Simulation summary

orthorhombic Al₆GaSc (Cmmm, #65) by r²SCAN => number of electrons in occupied 3d states per Sc atom 2.2, occupied Sc 3d band center relative to the Fermi level -1.99 eV, number of electrons in occupied 4s states per Ga atom 1.1, occupied Ga 4s band center relative to the Fermi level -6.26 eV, number of electrons in occupied 4p states per Ga atom 2.2, occupied Ga 4p band center relative to the Fermi level -4.04 eV
rhombohedral Po₂SrTl₂ (R3̄m, #166) by r2SCAN+rVV10 => shortest Tl–Po bond length 3.29 Å, shortest Sr–Po bond length 3.42 Å